compound  space group  case  functional  E_ad of H using HSE06 [eV]
cubic Ti3MgN  No. 221  (100) face  the study of adsorption in HSE06 (starting from r2SCAN's structures)  -0.95